{"formula": "Na2PmPuTe4", "sg": "P2/m", "xc": "r2SCAN+rVV10", "abs(ms) on Pu (SOC, no 4f moments) [μ_B]": 4.79}